Computed values

PBEsol run on CaMgTl2BrCl5 (space group P1), at 2 GPa finished: lowest optical phonon frequency at Γ (imaginary shown as negative) = 24.69 cm⁻¹, mean clamped-ion dielectric constant = 3.987, direction-averaged n(0) = 1.997